{"formula": "rhombohedral potassium manganese bromide (K₄MnBr₆)", "sg": "R3̄c", "xc": "r2SCAN+U+rVV10", "magnetic moment [μB/formula unit]": 0.00}
{"formula": "orthorhombic B₂ONF", "sg": "Cmcm", "xc": "r2SCAN+rVV10", "magnetic moment [μB/formula unit]": 0.00}
{"formula": "orthorhombic intermetallic Ca₃Sc", "sg": "Pbcm", "xc": "r²SCAN", "remark": "the magnetic order is undecided", "magnetic moment [μB/formula unit]": 0.65}
{"formula": "Co2GaGe", "sg": "Fm-3m", "xc": "r²SCAN", "magnetic moment [μB/formula unit]": 1.40}
{"formula": "orthorhombic scandium tungsten molybdenum boride (ScWMoB₆)", "sg": "Pbam", "xc": "r²SCAN", "magnetic moment [μB/formula unit]": 0.00}
{"formula": "rhombohedral ScNb₂B₄C", "sg": "R3̄m", "xc": "r²SCAN", "magnetic moment [μB/formula unit]": 0.00}
{"formula": "rhombohedral Bi₃Po₄", "sg": "R3̄m", "xc": "r2SCAN+rVV10", "magnetic moment [μB/formula unit]": 0.00}
{"formula": "Sr2Ca3Bi2Cu4O12", "sg": "I4/mmm", "xc": "r²SCAN", "magnetic moment [μB/formula unit]": 0.00}
{"formula": "rhombohedral barium tantalum sulfide (Ba₅Ta₄S₁₅)", "sg": "R3̄m", "xc": "HSEsol", "magnetic moment [μB/formula unit]": 0.00}
{"formula": "orthorhombic La₄BiO₄Br", "sg": "Cmmm", "xc": "r2SCAN+rVV10", "magnetic moment [μB/formula unit]": 0.00}
{"formula": "tetragonal lithium aluminate", "sg": "I4̄2d", "xc": "HSE06", "magnetic moment [μB/formula unit]": 0.00}
{"formula": "Cs2Hg3Se4", "sg": "Ibam", "xc": "r2SCAN+rVV10", "magnetic moment [μB/formula unit]": 0.00}
{"formula": "orthorhombic scandium oxyfluoride", "sg": "Pbca", "xc": "r2SCAN+rVV10", "magnetic moment [μB/formula unit]": 0.00}
{"formula": "trigonal V₈Al₄CN₃", "sg": "P3̄m1", "xc": "r²SCAN", "magnetic moment [μB/formula unit]": 0.00}
{"formula": "anti-CdCl2-type Cs2O", "sg": "R-3m", "xc": "r2SCAN+rVV10", "magnetic moment [μB/formula unit]": 0.00}
{"formula": "trigonal cadmium manganese sulfide (CdMnS₂)", "sg": "P3m1", "xc": "HSE03", "remark": "not the ground state", "magnetic moment [μB/formula unit]": 5.0}
{"formula": "triclinic TeSeO₅", "sg": "P1̄", "xc": "r2SCAN+D4", "magnetic moment [μB/formula unit]": 0.00}
{"formula": "trigonal Nb₂O₂N", "sg": "P3̄m1", "xc": "r2SCAN+rVV10", "magnetic moment [μB/formula unit]": 0.00}
{"formula": "Zr2NBr2", "sg": "P-3m1", "xc": "r2SCAN+rVV10", "magnetic moment [μB/formula unit]": 0.00}
{"formula": "SrMnSbF", "sg": "P4/nmm", "xc": "r²SCAN", "magnetic moment [μB/formula unit]": 0.00}
{"formula": "rhombohedral germanium monoxide", "sg": "R3m", "xc": "r2SCAN+rVV10", "magnetic moment [μB/formula unit]": 0.00}
{"formula": "cubic palladium carbide (Pd₄C)", "sg": "Pm3̄m", "xc": "r²SCAN", "magnetic moment [μB/formula unit]": 0.00}
{"formula": "Pd6AsS", "sg": "P21/c", "xc": "HSE06", "magnetic moment [μB/formula unit]": 0.00}
{"formula": "Sc4FeRu3", "sg": "Im-3m", "xc": "HSE06", "remark": "another spin order may be lower", "magnetic moment [μB/formula unit]": 3.20}